At the PBE level, wurtzite CdTe shows a unit-cell volume (Z = 2) of 145.5 Å³.
According to PBE+D3(BJ), Ta3NbS7Se [No. 156] has a unit cell volume of 224.5 Å³ and a number of atoms in the cell of 12.
At the HSE06 level, TiV3C2P2 [No. 156] shows a unit-cell volume of 88.66 Å³, a number of formula units Z of 1 and a volume per atom of 11.08 Å³.
According to PBEsol, BaZrAs2O8 [C2/m] has a unit-cell volume (24 atoms) of 382.2 Å³ and a volume per atom of 15.93 Å³.
At the r2SCAN+rVV10 level, CsCoF3 [P63/mmc] shows a cell volume V (Z = 2) of 173.5 Å³.
According to r2SCAN+rVV10, Na2TlSbS4 [No. 114] has a unit-cell volume (Z = 2) of 390.9 Å³ and a volume per atom of 24.43 Å³.
According to LDA, In3P2As [No. 156] has a unit cell volume (6 atoms) of 153.3 Å³.
At the BEEF-vdW level, Ru3NiGa2 [No. 164] shows a unit cell volume (6 atoms) of 81.10 Å³.
At the HISS level, CaPt3Si [No. 107] shows a conventional cell volume (Z = 2) of 176.4 Å³.
At the r2SCAN+rVV10 level, CdGaAlTe4 [No. 82] shows a unit cell volume (14 atoms) of 448.8 Å³.
At the MACE-MPA-0 (machine-learned potential) level, AlGa3Bi4S8 [No. 2] shows a cell volume V (16 atoms) of 369.3 Å³ and a volume per atom of 23.08 Å³.
At the r2SCAN level, MnPdGe [No. 189] shows a conventional cell volume of 138.5 Å³ and a number of formula units Z of 3.
At the rSCAN level, half-Heusler LuNiBi shows a cell volume V of 256.1 Å³ and a number of atoms in the cell of 12.
At the r2SCAN+rVV10 level, MoRu2Al [No. 225] shows a volume of the conventional unit cell of 224.0 Å³, a number of atoms in the cell of 16 and a volume per atom of 14.00 Å³.
According to PET-OMat-S (machine-learned potential), Mn6RuPtN2 [P4/mmm] has a unit-cell volume of 116.0 Å³, a number of atoms in the cell of 10 and a volume per atom of 11.60 Å³.
At the r2SCAN+rVV10 level, Fe4S3 [Pna21] shows a cell volume (Z = 4) of 485.2 Å³.